| crystal | space group | case | theory | remark | result | experiment |
|---|---|---|---|---|---|---|
| CsRbCa2Bi2 | P4mm, no. 99 | - | r2SCAN+rVV10 | without LO-TO splitting | highest-frequency Γ mode without LO–TO splitting 190 1/cm | - |
| ordered Ga0.6Al0.4As | I-4m2, no. 119 | (100) surface plane, film thickness 4.0 Å | HSE03 | - | surface EA 3.48 eV | - |
| Sr2ZnUS5 | Cmc21, no. 36 | - | r²SCAN | - | energy above the convex hull 28 meV/atom; atomisation energy per atom 4.72 eV/atom; theoretical density 4.88 g/cc | - |
| K4Hf5O12 | P-3m1, no. 164 | absolute temperature 300 K | r²SCAN | - | frequency at 50% cumulative lattice thermal conductivity for 100 nm grains 72 1/cm; frequency at 90% cumulative lattice thermal conductivity for 100 nm grains 259 1/cm | - |
| Tl4As3Bi | P-43m | - | GAM | - | minimum optical phonon frequency ω_min at the Γ point (imaginary modes negative) 21.90 1/cm | - |
| SrCa2Sb2 | P-3m1, no. 164 | - | r2SCAN+rVV10 | - | me* 0.66 m0 | - |
| SmIrSi3 | I4mm, no. 107 | - | r²SCAN | - | N(EF) with SOC 0.26 per eV per atom | - |
| WCo2Ni | P4/mmm | on the lattice of TiCo2Ni | r²SCAN | - | minimum optical phonon frequency ω_min at the Γ point (imaginary modes negative) 129.0 1/cm | - |
| Sr2Zn2O2TeSe | P3m1, no. 156 | - | r²SCAN | - | mean on-site interatomic force constant (IFC) for Sr 99 N/m; mean on-site interatomic force constant (IFC) for Zn 126 N/m; mean on-site interatomic force constant (IFC) for O 142 N/m; mean on-site interatomic force constant (IFC) for Te 109 N/m; mean on-site interatomic force constant (IFC) for Se 93 N/m | - |
| FrAtCl2 | R-3m | - | r2SCAN shifted to the HSE06 gap + SOC | - | refractive index perpendicular to the c axis at 589 nm 1.75; refractive index at 589 nm for light polarized along c 2.32 | - |
| La2Y2O | P4/mmm, no. 123 | - | r2SCAN+rVV10 | - | heat of formation -1.26 eV/atom | - |
| Hf2N2S | P63/mmc, no. 194 | - | r²SCAN | - | 1D u_rms(Hf) at 0 K 0.027 Å; 1D u_rms(N) at 0 K 0.049 Å; 1D u_rms(S) at 0 K 0.046 Å | - |
| Mo_Ti at the TiSi(101)/Si(001) interface | - | 1.69 x 10^14 cm^-2 | HSE | an idealized interface; the same calculation in r2SCAN failed its lab check | Schottky barrier height for electrons 0.52 eV; Schottky barrier height for holes 0.64 eV | - |
| Sr2Si5N8 | Pmn21, no. 31 | - | vdW-DF3-opt2 | - | heat of formation -1.35 eV/atom | - |
| Cs2TaI4Cl2 | C2/m, no. 12 | - | r2SCAN+rVV10 | - | average volume per atom 38.7 Å3/atom | - |
| rhombohedral LaAlO3(01-12)/SrBi2Ta2O9(100) stack | - | - | r2SCAN+rVV10 | - | minimum distance across the interface d_min 2.13 Å | - |
| Mg8IrPd2 | Immm, no. 71 | - | r²SCAN | - | calculated E_gap with SO coupling 0.00 eV | - |
| Rb2RaO2 | P21/c, no. 14 | - | r2SCAN+rVV10 | - | heat of formation -1.67 eV/atom | - |
| baddeleyite-type titanium(IV) oxide | P21/c, no. 14 | V_O center, site 4e, (x, y, z) = (0.44, 0.18, 0.65), μ limit with the lowest defect E_form | r2SCAN with HSE06 band edges | further charges may be stable | formation energy at the VBM for charge state +2 -4.29 eV; formation energy at the VBM for charge state +1 -1.41 eV | - |
| MgMoF6 | C2/m, no. 12 | two-dimensional (2D) nanosheet, layer count 2 | HSE06+D3 | - | maximum local spin moment 1.745 Bohr magnetons | - |
| Ir2Al9 | P21/c, no. 14 | - | r²SCAN | - | Re(ε) at 633 nm 5.4; imaginary permittivity ε″ at 633 nm 26 | - |
| Ti5Si3(10-10)/As2Te3(001) stack | - | - | r2SCAN+rVV10 | - | minimum distance across the interface d_min 2.35 Å; interface dipole -0.43 eV | - |
| ximengite (bismuth orthophosphate) | - | - | r²SCAN | signs depend on the cell's orientation | electronic contribution to the electro-optic coefficient r11 -0.35 pm/V; electronic contribution to the electro-optic coefficient r41 0.00 pm/V | - |
| RbLi2I2Br | Imm2, no. 44 | - | r²SCAN | - | bulk modulus B 14 GPa | - |
| La2CoPdGe4Si2 | P4mm, no. 99 | 1/1 superlattice | PET-OMat-S (machine-learned potential) | - | average volume per atom 19.0 Å3/atom | - |
| Ag3O2(CO3)2 | P21/c, no. 14 | - | r²SCAN | - | electron effective mass for density of states calculations 7.9 m0; effective density of states in the conduction band at room temperature 5.5e+20 per cm³; energy offset of the next same-spin conduction band 0.00 eV; effective hole mass 2.9 m0; DOS effective mass m*_DOS (holes) 3.0 m0; NV (300 K) 1.3e+20 per cm³ | - |
| C6O3N6 | P21, no. 4 | - | r2SCAN+rVV10 | - | energy above the convex hull 736 meV/atom; atomisation energy per atom 5.27 eV/atom; theoretical density 1.81 g/cc | - |
| Au4Al | I4/m, no. 87 | - | r²SCAN | - | theoretical density 16.03 g/cc; E_compound − E_competing phases 47 meV/atom; atomisation energy per atom 3.62 eV/atom; DOS(EF) 0.27 per eV per atom | Au4Al (cubic): density = 16.38 g/cm³ (X-ray density from lattice constant) |
| CaLaMnC2 | Pnma, no. 62 | double counting: fixed, bands: pbesol, kelvin: 600 | PBEsol+DMFT at 600 K with a fixed double counting, paramagnetic | - | DMFT-calculated electronic gap of the paramagnet 0.0 eV; DFT+DMFT mass enhancement factor 1.34; electronic specific heat coefficient γ per formula unit from dynamical mean-field theory 12.8 mJ/(mol K²); largest long-time local moment (z component, paramagnetic DMFT) 0.44 Bohr magnetons; largest DMFT instantaneous on-site magnetic moment (z component) 1.86 Bohr magnetons | - |
| Ba2SrCoV2F14 | C2/c | - | r2SCAN+U | - | average volume per atom 14.1 Å3/atom | - |
| Ba3Al5 | P63/mmc, no. 194 | - | r²SCAN | - | F_vib(50 K) 27 meV/atom; F_vib(100 K) 21 meV/atom; F_vib(200 K) -2 meV/atom; F_vib(298 K) -37 meV/atom; F_vib(600 K) -186 meV/atom; F_vib(1000 K) -443 meV/atom | - |
| rock-salt RbF | Fm-3m | (110) surface, ending in half a plane of RbF over RbF | r²SCAN | - | E_surf 0.31 J/m^2 | - |